Computed values

| formula | functional | conventional cell volume (2 atoms) [Å³] |
|---|---|---|
| B2 YbIn | TPSS | 53.77 |